DFT results

Within r2SCAN+U, CrO₆SnV (P4₂nm, No. 102) is found to have an average phonon frequency of the Cr atoms of 304 cm-1, an average phonon frequency of the Sn atoms of 200 cm-1, an average phonon frequency of the V atoms of 294 cm-1 and an average phonon frequency of the O atoms of 458 cm-1.

Within r2SCAN meta-GGA, FeLa₂PtSi₄ (Amm2, No. 38) is found to have a Drude plasma frequency of 2.17 eV, a root-mean-square Fermi velocity of 2.32 ×10⁵ m/s, a ρ0λ product of 26.6 ×10⁻¹⁶ Ω m², a lowest plasma frequency ωp of 1.89 eV, a maximum plasma energy ħω_p of 2.47 eV and a resistivity × MFP along the best axis of 22.6 ×10⁻¹⁶ Ω m².

Within PET-OMAD-S (machine-learned potential), Hf₂PtV₃ (R-3m, No. 166) (uniaxial [0001] strain of +1.5%, laterally clamped) is found to have a lowest q = 0 optical phonon frequency ν_opt (minus sign if imaginary) of 103.3 cm-1.

Within r2SCAN meta-GGA, AgCsTe (P-6m2, No. 187) is found to have a reciprocal of the direction-averaged inverse hole effective mass of 0.272 m0.

copper(II) orthovanadate (P-1, No. 2) was studied in HSE06 hybrid DFT (remark: the magnetic order is undecided), where its site magnetic moment (max.) equals 0.75 μ_B and its saturation magnetization equals 0.00 T.

Al₃Fe₂Ga (C2, No. 5) was studied in DFT (PBEsol), where its lowest q = 0 optical phonon frequency ν_opt (minus sign if imaginary) equals 111.8 cm-1.

Ag₃CuO₁₂V₄ (Immm, No. 71) was studied in DFT (PBEsol) (remark: doubtful: the average over energy may be far from the value at the Fermi level itself, and can even change the other way), where its mean density of states in a window of roughly ±0.4 eV centred on EF equals 0.376 states/eV per atom.

AsNiSc₂ (Amm2, No. 38) was studied in PET-OMat-S (machine-learned potential), where its isotropic shear modulus μ (Hill approximation) equals 55.84 GPa, its VRH-averaged elastic modulus E equals 141.8 GPa, its Voigt-Reuss-Hill Poisson ratio ν_VRH equals 0.270, its polycrystalline longitudinal elastic wave velocity vl equals 5.837 km/s, its transverse acoustic velocity vT in polycrystalline form equals 3.278 km/s and its θD from the mean sound velocity equals 415.5 K.

beryllium arsenide (P6₃/mmc, No. 194) was studied in r2SCAN meta-GGA (remark: without LO-TO splitting), where its highest optical phonon frequency at Γ equals 649 cm-1.

Al₂BiInSb₂ (P-4m2, No. 115) was studied in HSE06 hybrid DFT, where its calculated Eg equals 0.90 eV.

GaMn₂W (Fm-3m, No. 225) was studied in r2SCAN meta-GGA, where its CIELAB lightness L* equals 74, its colour parameter a* equals 1, its colour coordinate b* equals -2 and its CIE 1976 a,b chroma equals 3.

Within r2SCAN+rVV10, C₆H₁₆Br₄Cu₂N₂ (P2₁/c, No. 14) is found to have a Pugh ratio (K/G) of 2.84, a speed of sound (longitudinal) of 3.28 km/s, a speed of sound (transverse waves) of 1.61 km/s, a mean sound speed of 1.81 km/s, a Debye temperature of 243 K and a glass limit of κ_lat of 0.74 W/m·K.

Mobile holes (h⁺) in α-molybdenum digermanide was studied in r2SCAN+SOC (remark: The undoped crystal's own electrons and holes change the coefficient by 10 μV/K or more up to 10²¹ per cm³ at 300 K, up to 10²¹ at 600 K and up to 10²¹ at 900 K, and the second set's often at heavier doping and lower temperature too. Those values, of which some even have their sign reversed, hang on the overlap, and on giving electrons and holes the same relaxation time), where its Seebeck coefficient S at T = 900 K and doping concentration 1e+18 cm⁻³ equals -7 uV/K, its Seebeck coefficient S at T = 900 K and doping concentration 1e+19 cm⁻³ equals -7 uV/K and its Seebeck coefficient S at T = 900 K and doping concentration 1e+21 cm⁻³ equals 34 uV/K.

GeSeTh (I4/mmm, No. 139) was studied in HSE06 hybrid DFT, where its calculated Eg equals 0.00 eV.

HfMoSi (P-62m, No. 189) was studied in HSE06 hybrid DFT, where its lowest q = 0 optical phonon frequency ν_opt (minus sign if imaginary) equals 74.88 cm-1.

Within r2SCAN meta-GGA, Ag₅S₄Sb (Immm, No. 71) is found to have an electron effective mass for density of states calculations of 1.1 m0, a NC (300 K) of 3e+19 per cm³, an energy of the next conduction band above the lowest one of 0.95 eV, a mh* of 0.28 m0, an effective hole mass for density of states calculations of 1.4 m0 and a VB effective density of states at 300 K of 4e+19 per cm³.

MnCr2Se3S (Cm) was studied in r2SCAN meta-GGA, where its occupation n_3d per Mn atom equals 5.3, its mean energy of the filled manganese 3d states measured from the valence band edge equals -3.17 eV, its occupation n_3d per Cr atom equals 4.7, its mean energy of the filled chromium 3d states measured from the valence band edge equals -2.34 eV, its occupation n_4p per Se atom equals 4.7 and its mean energy of the filled selenium 4p states measured from the valence band edge equals -3.10 eV.

Y2CuAgSn (Amm2) was studied in r2SCAN meta-GGA, where its d_max from Ag to its first coordination shell equals 3.043 angstrom.

Ac2Zr2O7 (Fd-3m) (at 300 K) was studied in r2SCAN meta-GGA, where its 50% thermal conductivity accumulation frequency equals 53 cm-1 and its 90% thermal conductivity accumulation frequency equals 231 cm-1.

Ba₂NbO₆Pr (R-3, No. 148) was studied in r2SCAN meta-GGA (remark: 4f levels left out), where its pressure coefficient of the band gap dE_g/dP equals 19.7 meV/GPa, its calculated ∂Eg/∂(ln V) equals -2.62 eV, its calculated direct-gap volume deformation potential aV equals -3.04 eV and its K equals 133 GPa.

The Mn_Zr defect in Ba₂O₁₆Zr₇ (R-3, No. 148) (3a (0, 0, 0)) was studied in HSE06 hybrid DFT (remark: further charges may be stable), where its (+2/0) thermodynamic transition level above the valence band edge equals 0.62 eV, its (+2/0) thermodynamic transition level below the conduction band edge equals 4.80 eV, its (0/−1) thermodynamic transition level above the valence band edge equals 2.26 eV, its (0/−1) thermodynamic transition level below the conduction band edge equals 3.17 eV, its (−1/−2) thermodynamic transition level above the valence band edge equals 3.01 eV and its (−1/−2) thermodynamic transition level below the conduction band edge equals 2.42 eV.

Within r2SCAN meta-GGA, Ca₃Ge₄In₂ (C2/m, No. 12) is found to have an elastic tensor component C46 of 9.6 GPa.

In₂Mg₃Pd₂ (R-3m, No. 166) was studied in r2SCAN meta-GGA, where its occupation n_4d per Pd atom equals 9.5, its Pd 4d-band center vs. EF (occupied states) equals -3.41 eV, its occupation n_5s per In atom equals 1.4, its In 5s-band center vs. EF (occupied states) equals -5.91 eV, its occupation n_5p per In atom equals 2.9 and its In 5p-band center vs. EF (occupied states) equals -2.76 eV.

Within r2SCAN+rVV10 with HSE06 band edges, Se on Cd's site in Cd3Te2Se (Cc) (site 4a at 0.0 0.24 0.52) (remark: further charges may be stable) is found to have an unpaired-spin count for q = +2 of 0.00, an unpaired-spin count for q = +1 of 1, an unpaired-spin count for q = 0 of 0.00 and an unpaired-spin count for q = -2 of 0.00.